{"formula": "HfZrN2", "sg": "R-3m", "case": "interstitial N", "xc": "r²SCAN", "binding energy of a single interstitial N atom [eV]": -2.29, "V(host + one N atom) − V(host) [Å³]": 12.6, "change in total magnetic moment of the cell on adding one N atom [μB]": 0.00}